TiNb2Au2 [I4mm, tetragonal]
functional: r2SCAN meta-GGA
cell volume V (Z = 2): 174.3 Å³

Sc2MgBe [Fm-3m, cubic]
functional: r2SCAN meta-GGA
unit cell volume (Z = 4): 310.4 Å³

aluminium (Al) [Fm-3m, cubic]
functional: r2SCAN meta-GGA
cell volume V (4 atoms): 63.36 Å³

GaBNP [P3m1, trigonal]
functional: DFT (PBEsol)
cell volume: 46.81 Å³
number of atoms in the cell: 4